{"compound": "Ba₂NpHfO₆", "space_group": "C2/m", "method": "r²SCAN+U", "sizes of spin moments (with spin-orbit coupling, Np) [μB]": 2.47}